CaFe3O5 (space group Cmcm) / r2SCAN+U / isochoric molar heat capacity at 50 K: 18.9 J/(mol K) / isochoric molar heat capacity at 100 K: 68.4 J/(mol K) / isochoric molar heat capacity at 200 K: 144.0 J/(mol K) / isochoric molar heat capacity at 298 K: 180.0 J/(mol K) / isochoric molar heat capacity at 600 K: 211.5 J/(mol K) / isochoric molar heat capacity at 1000 K: 219.6 J/(mol K)
1:2 ordered perovskite Ba3MgTa2O9 / r²SCAN / isochoric molar heat capacity at 50 K: 60 J/(mol K) / isochoric molar heat capacity at 100 K: 147 J/(mol K) / isochoric molar heat capacity at 200 K: 252 J/(mol K) / isochoric molar heat capacity at 298 K: 302 J/(mol K) / isochoric molar heat capacity at 600 K: 352 J/(mol K) / isochoric molar heat capacity at 1000 K: 366 J/(mol K)
MgAl2SiN4 (space group I-42m) / r²SCAN / isochoric molar heat capacity at 50 K: 3.2 J/(mol K) / isochoric molar heat capacity at 100 K: 23.2 J/(mol K) / isochoric molar heat capacity at 200 K: 77.6 J/(mol K) / isochoric molar heat capacity at 298 K: 119.2 J/(mol K) / isochoric molar heat capacity at 600 K: 172.0 J/(mol K) / isochoric molar heat capacity at 1000 K: 188.8 J/(mol K)
SrMn(BO3)2 (space group R-3) / r2SCAN+U / isochoric molar heat capacity at 50 K: 20 J/(mol K) / isochoric molar heat capacity at 100 K: 57 J/(mol K) / isochoric molar heat capacity at 200 K: 118 J/(mol K) / isochoric molar heat capacity at 298 K: 156 J/(mol K) / isochoric molar heat capacity at 600 K: 211 J/(mol K) / isochoric molar heat capacity at 1000 K: 233 J/(mol K)
Sr2GeSe2S2 (space group Ama2) / r2SCAN+rVV10 / isochoric molar heat capacity at 50 K: 61.6 J/(mol K) / isochoric molar heat capacity at 100 K: 113.4 J/(mol K) / isochoric molar heat capacity at 200 K: 151.9 J/(mol K) / isochoric molar heat capacity at 298 K: 163.1 J/(mol K) / isochoric molar heat capacity at 600 K: 171.5 J/(mol K) / isochoric molar heat capacity at 1000 K: 173.6 J/(mol K)
ZnCoCr4O8 (space group F-43m) / r2SCAN+U / isochoric molar heat capacity at 50 K: 20 J/(mol K) / isochoric molar heat capacity at 100 K: 74 J/(mol K) / isochoric molar heat capacity at 200 K: 186 J/(mol K) / isochoric molar heat capacity at 298 K: 252 J/(mol K) / isochoric molar heat capacity at 600 K: 319 J/(mol K) / isochoric molar heat capacity at 1000 K: 337 J/(mol K)
Cd2PCl2 (space group P2_1/c) / r²SCAN / isochoric molar heat capacity at 50 K: 51.5 J/(mol K) / isochoric molar heat capacity at 100 K: 84.0 J/(mol K) / isochoric molar heat capacity at 200 K: 108.5 J/(mol K) / isochoric molar heat capacity at 298 K: 116.5 J/(mol K) / isochoric molar heat capacity at 600 K: 122.5 J/(mol K) / isochoric molar heat capacity at 1000 K: 124.0 J/(mol K)
Li3AlH6 (space group R-3) / r²SCAN / isochoric molar heat capacity at 50 K: 7 J/(mol K) / isochoric molar heat capacity at 100 K: 35 J/(mol K) / isochoric molar heat capacity at 200 K: 84 J/(mol K) / isochoric molar heat capacity at 298 K: 119 J/(mol K) / isochoric molar heat capacity at 600 K: 186 J/(mol K) / isochoric molar heat capacity at 1000 K: 221 J/(mol K)
CsNbF6 (space group R-3) / r²SCAN / isochoric molar heat capacity at 50 K: 69.6 J/(mol K) / isochoric molar heat capacity at 100 K: 108.8 J/(mol K) / isochoric molar heat capacity at 200 K: 148.0 J/(mol K) / isochoric molar heat capacity at 298 K: 168.0 J/(mol K) / isochoric molar heat capacity at 600 K: 189.6 J/(mol K) / isochoric molar heat capacity at 1000 K: 196.0 J/(mol K)
vivianite (Fe3(PO4)2·8H2O) / r2SCAN+U+rVV10 / isochoric molar heat capacity at 50 K: 59 J/(mol K) / isochoric molar heat capacity at 100 K: 189 J/(mol K) / isochoric molar heat capacity at 200 K: 363 J/(mol K) / isochoric molar heat capacity at 298 K: 477 J/(mol K) / isochoric molar heat capacity at 600 K: 655 J/(mol K) / isochoric molar heat capacity at 1000 K: 755 J/(mol K)
Cs2Hg3Se4 (space group Ibam) / r2SCAN+rVV10 / isochoric molar heat capacity at 50 K: 144.0 J/(mol K) / isochoric molar heat capacity at 100 K: 189.9 J/(mol K) / isochoric molar heat capacity at 200 K: 214.2 J/(mol K) / isochoric molar heat capacity at 298 K: 219.6 J/(mol K) / isochoric molar heat capacity at 600 K: 223.2 J/(mol K) / isochoric molar heat capacity at 1000 K: 224.1 J/(mol K)
CaNi4B (space group P6/mmm) / r²SCAN / isochoric molar heat capacity at 50 K: 25.8 J/(mol K) / isochoric molar heat capacity at 100 K: 72.6 J/(mol K) / isochoric molar heat capacity at 200 K: 114.6 J/(mol K) / isochoric molar heat capacity at 298 K: 130.2 J/(mol K) / isochoric molar heat capacity at 600 K: 144.0 J/(mol K) / isochoric molar heat capacity at 1000 K: 147.6 J/(mol K)
LiH2PO3 (space group Pna21) / r²SCAN / isochoric molar heat capacity at 50 K: 16.8 J/(mol K) / isochoric molar heat capacity at 100 K: 37.8 J/(mol K) / isochoric molar heat capacity at 200 K: 67.9 J/(mol K) / isochoric molar heat capacity at 298 K: 90.3 J/(mol K) / isochoric molar heat capacity at 600 K: 130.2 J/(mol K) / isochoric molar heat capacity at 1000 K: 151.2 J/(mol K)
Al5O3N3 (space group Pmm2) / r²SCAN / isochoric molar heat capacity at 50 K: 8 J/(mol K) / isochoric molar heat capacity at 100 K: 40 J/(mol K) / isochoric molar heat capacity at 200 K: 113 J/(mol K) / isochoric molar heat capacity at 298 K: 168 J/(mol K) / isochoric molar heat capacity at 600 K: 238 J/(mol K) / isochoric molar heat capacity at 1000 K: 261 J/(mol K)
CuBe2GaSe4 (space group I-42m) / r²SCAN / isochoric molar heat capacity at 50 K: 46.4 J/(mol K) / isochoric molar heat capacity at 100 K: 101.6 J/(mol K) / isochoric molar heat capacity at 200 K: 154.4 J/(mol K) / isochoric molar heat capacity at 298 K: 175.2 J/(mol K) / isochoric molar heat capacity at 600 K: 192.8 J/(mol K) / isochoric molar heat capacity at 1000 K: 196.8 J/(mol K)
YRhO3 (space group Pnma) / r²SCAN / isochoric molar heat capacity at 50 K: 12.5 J/(mol K) / isochoric molar heat capacity at 100 K: 38.5 J/(mol K) / isochoric molar heat capacity at 200 K: 76.0 J/(mol K) / isochoric molar heat capacity at 298 K: 96.0 J/(mol K) / isochoric molar heat capacity at 600 K: 116.0 J/(mol K) / isochoric molar heat capacity at 1000 K: 121.5 J/(mol K)
SrGa2B2O7 (space group Cmcm) / r²SCAN / isochoric molar heat capacity at 50 K: 36 J/(mol K) / isochoric molar heat capacity at 100 K: 86 J/(mol K) / isochoric molar heat capacity at 200 K: 154 J/(mol K) / isochoric molar heat capacity at 298 K: 196 J/(mol K) / isochoric molar heat capacity at 600 K: 257 J/(mol K) / isochoric molar heat capacity at 1000 K: 281 J/(mol K)
Rb2Te5 (space group C2/m) / r2SCAN+rVV10 / isochoric molar heat capacity at 50 K: 115.5 J/(mol K) / isochoric molar heat capacity at 100 K: 154.7 J/(mol K) / isochoric molar heat capacity at 200 K: 169.4 J/(mol K) / isochoric molar heat capacity at 298 K: 172.2 J/(mol K) / isochoric molar heat capacity at 600 K: 174.3 J/(mol K) / isochoric molar heat capacity at 1000 K: 174.3 J/(mol K)
MgGeP2 (space group I-42d) / r²SCAN / isochoric molar heat capacity at 50 K: 17.2 J/(mol K) / isochoric molar heat capacity at 100 K: 42.0 J/(mol K) / isochoric molar heat capacity at 200 K: 74.4 J/(mol K) / isochoric molar heat capacity at 298 K: 86.4 J/(mol K) / isochoric molar heat capacity at 600 K: 96.0 J/(mol K) / isochoric molar heat capacity at 1000 K: 98.4 J/(mol K)
Gd2B4O9 (space group P-1) / r²SCAN / isochoric molar heat capacity at 50 K: 26 J/(mol K) / isochoric molar heat capacity at 100 K: 74 J/(mol K) / isochoric molar heat capacity at 200 K: 153 J/(mol K) / isochoric molar heat capacity at 298 K: 214 J/(mol K) / isochoric molar heat capacity at 600 K: 309 J/(mol K) / isochoric molar heat capacity at 1000 K: 346 J/(mol K)
SrAl2(PO4)2F2 (space group P2_12_12_1) / r²SCAN / isochoric molar heat capacity at 50 K: 27 J/(mol K) / isochoric molar heat capacity at 100 K: 82 J/(mol K) / isochoric molar heat capacity at 200 K: 180 J/(mol K) / isochoric molar heat capacity at 298 K: 242 J/(mol K) / isochoric molar heat capacity at 600 K: 324 J/(mol K) / isochoric molar heat capacity at 1000 K: 354 J/(mol K)
MgCu4In (space group F-43m) / r²SCAN / isochoric molar heat capacity at 50 K: 46.2 J/(mol K) / isochoric molar heat capacity at 100 K: 99.0 J/(mol K) / isochoric molar heat capacity at 200 K: 133.2 J/(mol K) / isochoric molar heat capacity at 298 K: 141.6 J/(mol K) / isochoric molar heat capacity at 600 K: 147.6 J/(mol K) / isochoric molar heat capacity at 1000 K: 148.8 J/(mol K)
CaZr4(PO4)6 (space group R-3) / r²SCAN / isochoric molar heat capacity at 50 K: 102 J/(mol K) / isochoric molar heat capacity at 100 K: 245 J/(mol K) / isochoric molar heat capacity at 200 K: 448 J/(mol K) / isochoric molar heat capacity at 298 K: 574 J/(mol K) / isochoric molar heat capacity at 600 K: 752 J/(mol K) / isochoric molar heat capacity at 1000 K: 822 J/(mol K)
YCoAl2 (space group Cmcm) / r²SCAN / isochoric molar heat capacity at 50 K: 18.4 J/(mol K) / isochoric molar heat capacity at 100 K: 51.2 J/(mol K) / isochoric molar heat capacity at 200 K: 81.2 J/(mol K) / isochoric molar heat capacity at 298 K: 90.8 J/(mol K) / isochoric molar heat capacity at 600 K: 97.2 J/(mol K) / isochoric molar heat capacity at 1000 K: 98.8 J/(mol K)